Simulation summary

Task: estimate the r2SCAN result for orthorhombic LaPdAl2 [Cmcm].
Answer: volume 22 A^3/atom